DFT results

* (221)-oriented orthorhombic Cs3IO5 surface [Cmcm, #63]: r2SCAN surface energy per unit area 0.3 J/m²
* (110)-oriented tetragonal SnPb2O4 surface [P42/mbc, #135]: r2SCAN surface energy per unit area 0.3 J/m²
* (1-21)-oriented triclinic Cu9O10 surface [P-1, #2]: r2SCAN+U+rVV10 surface energy per unit area 1.0 J/m²
* (11-20)-oriented rhombohedral CaBaNI surface [R3m, #160]: r2SCAN surface energy per unit area 0.3 J/m²
* (010)-oriented monoclinic Ta15Li16PO48 surface [Cm, #8]: r2SCAN (remark: perhaps lowered by a distortion) surface energy per unit area 0.6 J/m²
* (001)-oriented orthorhombic SnHfS3 surface [Pnma, #62]: r2SCAN+rVV10 surface energy per unit area 0.2 J/m²
* (100)-oriented tetragonal AgTi2 surface [I4/mmm, #139], 7.3 Å thick: EAM (force field) surface energy per unit area 1.4 J/m²
* (001)-oriented orthorhombic Al2CoY surface [Cmcm, #63], 7.0 Å thick: SOGGA (remark: doubtful: it includes the strain energy of another functional's geometry) surface energy per unit area 1.8 J/m²
* (112)-oriented tetragonal InBe2LiTe4 surface [I-4, #82]: r2SCAN+rVV10 surface energy per unit area 0.6 J/m²
* CsCl-type RuSi [Pm-3m], (210) surface: r2SCAN surface energy per unit area 2.0 J/m²
* (111)-oriented monoclinic OsTi5 surface [C2/m, #12]: r2SCAN surface energy per unit area 2.3 J/m²
* monoclinic Cu2GeS3 [Cc], (001) surface: r2SCAN (remark: may be polar) surface energy per unit area 0.4 J/m²
* (001)-oriented orthorhombic CrFeO3 surface [Pna21, #33]: r2SCAN+U (remark: may be polar) surface energy per unit area 1.2 J/m²
* La2Fe2I [P63/mmc], (0001) surface, ending in half a plane of I over La: r2SCAN+rVV10 surface energy per unit area 0.5 J/m²
* (001)-oriented tetragonal MnTiSb surface [P4/nmm, #129], 12.1 Å thick: GAM surface energy per unit area 0.4 J/m²
* (201)-oriented tetragonal BiBa2LiO surface [P4/mmm, #123]: r2SCAN+rVV10 (remark: perhaps lowered by a distortion) surface energy per unit area 0.5 J/m²
* GaGeSe [P-3m1], (0001) surface: r2SCAN+D4 surface energy per unit area 0.1 J/m²
* (11-21)-oriented trigonal WIn2O4 surface [P-3m1, #164]: r2SCAN (remark: perhaps lowered by a distortion) surface energy per unit area 0.1 J/m²
* (113)-oriented tetragonal Al2MnGe surface [P4/nmm, #129]: r2SCAN surface energy per unit area 0.9 J/m²
* (21-30)-oriented hexagonal Bi2IrMg6 surface [P-62m, #189]: r2SCAN surface energy per unit area 0.6 J/m²
* (001)-oriented rock-salt InAs surface [Fm-3m, #225], 11.3 Å thick: WC (remark: doubtful: it includes the strain energy of another functional's geometry) surface energy per unit area 0.4 J/m²; vs measured: InAs (F-43m): surface energy 0.43 J/m² (single crystal, (110) face, indentation)
* (100)-oriented orthorhombic Zr2Si3 surface [Pmma, #51]: r2SCAN surface energy per unit area 1.7 J/m²
* B-Ta2O5 [C2/c], (100) surface: r2SCAN surface energy per unit area 1.0 J/m²
* (110)-oriented orthorhombic CrYGeO5 surface [Pbam, #55]: r2SCAN+U surface energy per unit area 1.7 J/m²